Calculated properties

[DFT-r2SCAN] MgTe3Zn2 in #9: mean static permittivity = 9.2, mean polar phonon = 28 meV, mean phonon = 17 meV